DFT results

## AuKSe (Cmcm, orthorhombic), (010) surface plane, 16.3 Å film
WC results
surface energy γ: 0.2 J/m^2

## Sr2OTe (P4/nmm), at 600 K
r2SCAN+rVV10 results
κL,a: 2.5 W/m·K
phonon thermal conductivity along b: 2.5 W/m·K
κ_lat (c axis): 1.6 W/m·K

## 3R-S2W, +4.5% shear strain between [1-100] and [11-20]
r²SCAN results
remark: doubtful
electron effective mass m*: 0.58 mₑ

## Ni2P2U (I4/mmm, tetragonal)
r²SCAN results
electronic density of states near the Fermi level (within about 0.4 eV): 0.773 states/eV per atom
degree of spin polarisation around EF: 35.79 %
maximum local spin moment: 2.155 μ_B

## Be2Te3Zn (Cc, monoclinic)
r2SCANh results
theoretical band gap: 2.9 eV

## MnCoGe (P3m1)
r²SCAN results
thermal expansion coefficient along the a axis at 300 K: 14.2 10⁻⁶/K
linear thermal expansion coefficient αb at 300 K: 14.2 10⁻⁶/K
coefficient of thermal expansion (CTE) in the c direction at 300 K: 5.0 10⁻⁶/K

## full-Heusler Mn2SiTi
r2SCAN with spin–orbit coupling results
orbital contribution to the Mn magnetic moment with spins oriented along the a axis: 0.023 μ_B
orbital contribution to the Ti magnetic moment with spins oriented along the a axis: -0.007 μ_B
orbital contribution to the Si magnetic moment with spins oriented along the a axis: 0.003 μ_B

## B2 GaRu, -0.75% biaxial strain in the (001) plane
PET-OMAD-S (machine-learned potential) results
total energy per atom referenced to zero strain: 1.290 meV/atom
average in-plane stress (tensile positive): -2.110 GPa